r²SCAN gives Na₂BiIO₆ in P2₁/c, #14 a unit cell volume of 261.2 Å³ and a number of formula units Z of 2. r²SCAN gives arsenopyrite-type rhodium diphosphide in P2₁/c, #14 a unit cell volume of 181.3 Å³ and a number of atoms in the cell of 12. r²SCAN gives Ba₄O₃ in R3̄m, #166 a unit cell volume (hexagonal axes, Z = 3) of 550.8 Å³. PBEsol gives Li₄Cl₃Br in P4/mmm, #123 a unit cell volume of 142.8 Å³, a number of formula units Z of 1 and a volume per atom of 17.85 Å³. r2SCAN+rVV10 predicts that Rb₃As₇ in Cc, #9 has a unit cell volume of 1318 Å³ and a number of atoms in the cell of 40. PBEsol gives Ta₄CoP in I422, #97 a unit cell volume (12 atoms) of 181.4 Å³ and a volume per atom of 15.12 Å³. PET-OMat-S (machine-learned potential) gives Sr₂Sn₂ZnCdSb₄ in Cm, #8 a unit cell volume of 615.5 Å³ and a number of formula units Z of 2. PBEsol predicts that CoNi₂B in Pnma, #62 has a unit cell volume (Z = 4) of 145.3 Å³. SevenNet-l3i5 (machine-learned potential) gives Ta₂Ti₃Mn in R3̄m, #166 a unit cell volume (hexagonal axes) of 286.2 Å³, a number of atoms in the cell of 18 and a volume per atom of 15.90 Å³. r²SCAN gives Ni₂ZnGa in P2₁, #4 a unit cell volume (Z = 2) of 96.72 Å³ and a volume per atom of 12.09 Å³. PBEsol gives Ca2NF in P-3m1 a unit cell volume (4 atoms) of 61.50 Å³ and a volume per atom of 15.38 Å³. r²SCAN predicts that Mg₂Cd in Pnma, #62 has a unit cell volume of 255.4 Å³ and a number of atoms in the cell of 12. optB88-vdW predicts that SrCaMgP₂ in Cmc2₁, #36 has a unit cell volume of 496.6 Å³ and a number of formula units Z of 4. r2SCAN+rVV10 gives Sr₄AsCl₅ in Immm, #71 a unit cell volume (Z = 2) of 607.6 Å³. MACE-MPA-0+D3(BJ) (machine-learned potential) predicts that Ba₂Cu₂O₃ in C2/m, #12 has a unit cell volume (Z = 2) of 296.2 Å³ and a volume per atom of 21.16 Å³. PBE predicts that Ti₃SnB in Pm3̄m, #221 has a unit cell volume (5 atoms) of 80.55 Å³.